compound & symmetry & case & functional & remark & result \\
\hline
Fr$_{3}$Ca$_{2}$H$_{7}$ & I4/mmm & - & HSE06 & - & calculated E$_{g}$ 3.75 eV \\
Sc$_{5}$AgIn$_{4}$ & P4/mmm & - & r2SCAN & - & magnetisation μ$_{0M}$ 0.008 T; DOS spin polarization at E$_{F}$ 4 % \\
SiScYO$_{x}$ glass (Si:Sc:Y = 81:11:8) & - & - & HSE06 & a learned potential made the glass & calculated band gap (tail states included) 6.005 eV \\
Sr$_{3}$Mg$_{2}$CdZn$_{3}$Sb$_{6}$ & Cm & (102)-oriented surface & r2SCAN & perhaps lowered by a distortion & surface formation energy 0.48 J m⁻² \\
ZrNiAl-type TbPdAl & - & - & r2SCAN & - & absorption cross section per unit volume of a small sphere in water from 400 to 700 nm 19 μm²/μm³; absorption cross section per unit volume of a small sphere in water from 700 to 1350 nm 6.7 μm²/μm³ \\
AgAuCl$_{2}$ & C2/m & - & r2SCAN+rVV10 & - & volume 23.0 Å^3/atom \\
ZnMnTeSe & R3m & - & r2SCAN+rVV10 & - & heat of formation -0.70 eV atom⁻¹ \\
Cs$_{3}$CoCl$_{5}$ & I4/mcm & - & r2SCAN+U+rVV10 & - & average on-site harmonic force constant for cesium 29 N/m; average on-site harmonic force constant for cobalt 162 N/m; average on-site harmonic force constant for chlorine 55 N/m \\